We ran GGA-PBEsol on potassium hydrogen selenite (KHSeO3) in P-1 and found that its unit cell volume (Z = 2) is 168.6 Å³. We ran PET-OMat-S (machine-learned potential) on FeAuGa2 in Pmma and found that its unit cell volume is 123.1 Å³ and its number of formula units Z is 2. When strontiofluorite (strontium fluoride) is calculated with r2SCAN+rVV10, the unit cell volume (12 atoms) is 191.5 Å³. When YSc2Sn4 in Immm is calculated with PET-OMat-S (machine-learned potential), the unit cell volume (Z = 2) is 364.0 Å³ and the volume per atom is 26.00 Å³. We ran HSE on NaAgIn2Te4 in I-42m and found that its volume of the conventional unit cell is 576.7 Å³ and its number of formula units Z is 2. When Cs2PtPa3O12 in R-3m is calculated with r²SCAN, the unit cell volume (hexagonal axes, 54 atoms) is 1045 Å³. When CoCuAl in I4mm is calculated with PET-OMat-S (machine-learned potential), the cell volume V (6 atoms) is 71.65 Å³. We ran r2SCAN+rVV10 on Y6PtI10 in P-1 and found that its cell volume (Z = 1) is 626.8 Å³. We ran r²SCAN on RhAu2Zn2 in Cmmm and found that its volume of the conventional unit cell is 155.1 Å³ and its number of formula units Z is 2. We ran GGA-PBEsol on Mo4AuGeC2 in P-6m2 and found that its volume of the conventional unit cell (Z = 1) is 106.8 Å³. We ran r²SCAN on Mn2FeNiGe2 in Amm2 (remark: doubtful) and found that its unit cell volume is 155.2 Å³ and its number of formula units Z is 2. When NiCu2 in Fm-3m is calculated with GGA-PBEsol, the volume of the conventional unit cell (Z = 4) is 156.1 Å³ and the volume per atom is 13.01 Å³. When CuBSSe in I212121 is calculated with r²SCAN, the conventional cell volume (Z = 4) is 246.5 Å³ and the volume per atom is 15.41 Å³. We ran r2SCAN+D3(BJ)-ATM on In3AsSb2 in P3m1 and found that its volume of the unit cell (12 atoms) is 390.8 Å³. We ran r2SCAN+rVV10 on PbBe2(PO4)2 in P21/c and found that its volume of the conventional unit cell is 600.6 Å³ and its number of formula units Z is 4. We ran r²SCAN on Y4GaSe2S in P2/m and found that its unit cell volume is 191.0 Å³ and its number of atoms in the cell is 8.